[r²SCAN] Nb8Co3Cu (C222): calculated band gap = 0.00 eV
[LDA] CuBiO₂ (P2₁/m, monoclinic): calculated band gap = 0.84 eV
[r2SCANh] perovskite HoCoO₃, on the r2SCAN+U structure (remark: 4f levels left out): calculated band gap = 2.49 eV
[r²SCAN] Ni₆In₂C (Fm-3m, cubic): calculated band gap = 0.00 eV